r2SCAN+rVV10 predicts that orthorhombic PdS₂(001) deposited on tetragonal BaTiO₃(100) has a W_sep of 0.75 J/m², a shortest nearest-neighbour distance across the interface of 2.67 Å and an interface dipole potential step ΔV of -0.64 eV.

r2SCAN meta-GGA predicts that BaIrPdGa2 (P4/nmm) has a color coordinate L* of 80, an a* value of -2, a color parameter b* of 2 and a metric chroma C*ab of 3.

DFT (PBEsol) gives trigonal F6 Ga1 K1 Ni1 (#149) a photon energy at which the absorption coefficient reaches 10 μm⁻¹ of 4.953 eV, a reflectivity R(λ = 589 nm) of 3.939 %, a refractive index n (λ = 589 nm) of 1.495, an Im(ñ) at 589 nm of 0.002 and a refractive index n (λ = 193 nm) of 1.651.

DFT (PBEsol) gives orthorhombic Ga5 In1 Si2 Sr4 (#44) a lowest q = 0 optical phonon frequency ν_opt (minus sign if imaginary) of 26.22 cm-1.

r2SCAN+rVV10 predicts that SbOCl (C2/m) has an electron mass parallel to the b-axis of 0.52 mₑ, an effective electron mass at 12° to the a* axis of 0.73 mₑ and an effective electron mass at 12° to the c direction of 5.4 mₑ.

r2SCAN meta-GGA predicts that monoclinic Ga7 Pt4 Sr3 (#12) has a reflectance at a wavelength of 450 nm of 56 %, a reflectance at a wavelength of 550 nm of 63 %, a reflectance at a wavelength of 633 nm of 65 % and a reflectance at a wavelength of 650 nm of 66 %.

r2SCAN meta-GGA gives Ba3O2S (P-3m1) a high-frequency dielectric constant of 4.24, an ε_ion of 39.7, an optical index n of 2.06, an optical birefringence of 0.004, an electronic zero-frequency reflectivity R(0) of 0.120 and an electronic polarizability of 18.4 Å³ per formula unit.

r2SCAN meta-GGA gives DyVO4 (I41/a) a maximum polar LO phonon wavenumber of 920 cm-1.